Computed values

With r2SCAN, we obtain for Zn5OTe4 [I-4] a unit cell volume (Z = 2) of 483.4 Å³ and a volume per atom of 24.17 Å³.

With LDA, we obtain for Bi2 Ge1 In4 Te1 [#121] a cell volume V (16 atoms) of 547.6 Å³.

With LDA, we obtain for Ag2 K2 Se1 Te1 [#187] a cell volume V of 161.9 Å³ and a number of formula units Z of 1.

Calculations on Cu1 Li1 S1 [#67] with r2SCAN+D4 yield a cell volume V (Z = 4) of 200.4 Å³ and a volume per atom of 16.70 Å³.

Calculations on Ga1 Ni7 [#139] with MACE-MPA-0 (machine-learned potential) yield a conventional cell volume of 179.0 Å³ and a number of atoms in the cell of 16.

With PBEsol, we obtain for Fe2Ni [Fd-3m] a volume of the conventional unit cell (24 atoms) of 266.5 Å³.

Calculations on O1 Pb5 Sb2 Te1 [#123] with LDA yield a volume of the unit cell (9 atoms) of 258.1 Å³.

With PBE, we obtain for rock-salt scandium mononitride a conventional cell volume (Z = 4) of 91.78 Å³.

With r2SCAN, we obtain for Hf1 Nb2 O8 Ta1 [#12] a unit cell volume (24 atoms) of 288.3 Å³.

With r2SCAN+U+rVV10, we obtain for manganese(II) titanate-II a unit cell volume (hexagonal axes, Z = 6) of 320.4 Å³.

With MACE-MPA-0 (machine-learned potential), we obtain for Na1 O4 S1 [#2] a volume of the conventional unit cell (Z = 2) of 164.6 Å³.

With r2SCAN, we obtain for Mo2CrN3 [P-6m2] a volume of the unit cell (6 atoms) of 56.76 Å³.

With PBEsol, we obtain for K3 Sc3 Se5 Te1 [#8] a conventional cell volume of 630.4 Å³ and a number of formula units Z of 2.

With SevenNet-0 (machine-learned potential), we obtain for K3 Rb5 Se8 Th2 [#1] a conventional cell volume of 720.2 Å³ and a number of formula units Z of 1.

With r2SCAN, we obtain for Al4 Pd5 Sn2 [#164] a cell volume (11 atoms) of 180.7 Å³.

With MEAM (force field), we obtain for Co1 Cu1 [#164] a conventional cell volume of 91.84 Å³ and a number of atoms in the cell of 8.

With HSE06, we obtain for Al2 In4 Y3 [#12] a conventional cell volume of 426.1 Å³ and a number of formula units Z of 2.

Calculations on Co4 Ni2 Pt3 [#12] with r2SCAN+rVV10 yield a unit cell volume (18 atoms) of 224.1 Å³.

Calculations on C4 Nb1 Si3 [#160] with PBEsol yield a unit cell volume (hexagonal axes) of 270.0 Å³ and a number of formula units Z of 3.

With PBE, we obtain for AlSb [F-43m] a unit-cell volume (8 atoms) of 242.1 Å³.

Calculations on Pd3 Sn1 [#194] with r2SCAN yield a unit-cell volume (8 atoms) of 128.7 Å³ and a volume per atom of 16.08 Å³.

Calculations on Br3 K1 Ti1 [#1] with r2SCAN+U+rVV10 yield a unit-cell volume (Z = 6) of 907.8 Å³.

Calculations on Ni2 Pd1 Si2 [#127] with PBEsol yield a conventional cell volume (Z = 2) of 118.3 Å³ and a volume per atom of 11.83 Å³.

Calculations on Mo1 Pd3 [#194] with LDA yield a unit-cell volume of 113.8 Å³ and a number of atoms in the cell of 8.